DFT-r2SCAN gives intermetallic ScCu$_3$Ga$_2$ (P6$_3$/mmc) a cell volume V of 173.0 Å³, a number of atoms in the cell of 12 and a volume per atom of 14.41 Å³.

DFT-r2SCAN predicts that ThO$_2$ (thorium oxide) (Fm$\bar{3}$m) has a cell volume V of 175.8 Å³ and a number of formula units Z of 4.